We ran HSE12 on Cu2Co (space group P-3m1) and found that its N(E) within ~0.2 eV of EF is 0.305 states/eV per atom, its DOS spin polarization near EF is -18.00 % and its highest spin magnetic moment among all atomic sites is 2.058 Bohr magnetons.
We ran r2SCAN+rVV10 on half-Heusler MgNiSb and found that its density is 6.26 g/cm3, its E_hull (compound itself excluded from the hull) is -49 meV per atom, its atomization energy per atom is 3.61 eV/atom and its total density of states (TDOS) at EF is 0.47 per eV per atom.
We ran r²SCAN on Co4Pt5 (space group I4/mmm) and found that its magnetic moment per atom is 1.11 μ_B/atom.
We ran r²SCAN on Rh3Sb2As2 (space group P21/c) and found that its arsenic 4s occupation number per atom is 1.7, its DOS-weighted average of E − EF over occupied As 4s states is -11.77 eV, its arsenic 4p occupation number per atom is 3.3 and its DOS-weighted average of E − EF over occupied As 4p states is -4.12 eV.